Calculated properties

## CrFe2Al (space group Fm-3m)
GGA-PBE results
remark: doubtful: the cell isn't fully relaxed; other calculations of this phase find no net moment
magnetic moment: 0.98 μB/formula unit

## In2TeSe (space group P-6m2)
HSE06+D3 results
magnetic moment: 0.00 μB/formula unit